CaPdGe (P-62m) | r2SCAN | CIELAB lightness: 80 | CIELAB a*: -2 | b* value: 10 | C*ab: 10
Ir4ZnB3 (Pmmm) | r2SCAN | CIELAB lightness: 71 | CIELAB a*: 2 | b* value: -2 | C*ab: 3
MgNi2Ga5 (Immm) | r2SCAN | CIELAB lightness: 82 | CIELAB a*: 3 | b* value: 5 | C*ab: 6
HfWZn4 (F-43m) | r2SCAN | CIELAB lightness: 74 | CIELAB a*: 1 | b* value: 0.00 | C*ab: 1
CaLaRhPt (Amm2) | r2SCAN | CIELAB lightness: 78 | CIELAB a*: 0.00 | b* value: 1 | C*ab: 1
CaRh2GaSn (P4/nmm) | r2SCAN | CIELAB lightness: 80 | CIELAB a*: -4 | b* value: 4 | C*ab: 5
Ti5As2S (Pbam) | r2SCAN | CIELAB lightness: 79 | CIELAB a*: -3 | b* value: 4 | C*ab: 5
Cu2ZrTe2Se (C2/m) | r2SCAN | CIELAB lightness: 68 | CIELAB a*: -2 | b* value: -1 | C*ab: 2
SrPd3Sn2 (P6/mmm) | r2SCAN | CIELAB lightness: 75 | CIELAB a*: 6 | b* value: 0.00 | C*ab: 6
TiMn3Ga2C2 (P3m1) | r2SCAN | CIELAB lightness: 78 | CIELAB a*: -2 | b* value: 4 | C*ab: 4
Ni6InAl (P4/mmm) | r2SCAN | CIELAB lightness: 85 | CIELAB a*: -3 | C*ab: 8
TiNbMoAl (F-43m) | r2SCAN | CIELAB lightness: 78 | CIELAB a*: 0.00 | b* value: -2 | C*ab: 2
YAgSb2 (P4/nmm) | r2SCAN | CIELAB lightness: 73 | CIELAB a*: 2 | b* value: 0.00 | C*ab: 2
Ag5Al4 (I4/mmm) | r2SCAN | CIELAB lightness: 86 | CIELAB a*: 4 | b* value: 1 | C*ab: 4
Sr4Al5 (P63/mmc) | r2SCAN | CIELAB lightness: 79 | CIELAB a*: -2 | b* value: 5 | C*ab: 6
Y2ON (C2/c) | r2SCAN | CIELAB lightness: 90 | CIELAB a*: -12 | b* value: 68 | C*ab: 69